BaAuSi (Pmma) was studied in DFT (PBEsol), where its lowest Γ-point phonon frequency excluding acoustic modes (imaginary reported as negative) equals 50.09 cm-1, its electron-phonon coupling constant λ equals 0.424 and its electronic mean free path at room temperature equals 7.359 nm. Within r2SCAN+D3(BJ), Mg2Al2Te4Se (P-3m1) (-1% uniaxial strain along [1-100]) is found to have a lowest Γ-point phonon frequency excluding acoustic modes (imaginary reported as negative) of 28.40 cm-1. K2Li4BiSb (Pmm2) (-2.25% uniaxial strain along [001]) was studied in HSE06 hybrid DFT, where its lowest Γ-point phonon frequency excluding acoustic modes (imaginary reported as negative) equals 62.91 cm-1. Within SevenNet-l3i5 (machine-learned potential), Rb2SnTeO6 (R3) is found to have a lowest Γ-point phonon frequency excluding acoustic modes (imaginary reported as negative) of 85.43 cm-1. Within MACE-MPA-0 (machine-learned potential), CaCuC2 (Amm2) is found to have a lowest Γ-point phonon frequency excluding acoustic modes (imaginary reported as negative) of 173.9 cm-1. Ba4Zn2BiAsSb2 (Pm) was studied in PET-MAD-S 1.6 (machine-learned potential), where its lowest Γ-point phonon frequency excluding acoustic modes (imaginary reported as negative) equals 45.44 cm-1. Within r2SCAN meta-GGA, Fe3PtNi2 (Cmmm) is found to have a lowest Γ-point phonon frequency excluding acoustic modes (imaginary reported as negative) of 126.0 cm-1. Within DFT (PBEsol), Ga2Al2PSb3 (R3m) is found to have a lowest Γ-point phonon frequency excluding acoustic modes (imaginary reported as negative) of 38.57 cm-1.